Calculated properties

## CuAlO2 (R-3m)
HSE results
computed VBM–CBM gap: 2.46 eV

## monoclinic AgTe2 (P2_1/c, No. 14), wavelength: 633, thickness: 10
r²SCAN+rVV10, for the best-conducting or the mean polarisation results
energy of the lowest-lying plasmon mode for the most conducting or the mean polarization: 16.91 eV

## TcRhSi2 (P21)
r²SCAN results
formation energy ΔE_cp relative to the most competing phases: 29 meV per atom
DOS(E_F): 0.17 per eV per atom

## ferropseudobrookite (FeO5Ti2)
r²SCAN+U results
crystallographic density D_x: 4.13 g cm⁻³
formation energy ΔE_cp relative to the most competing phases: 2 meV per atom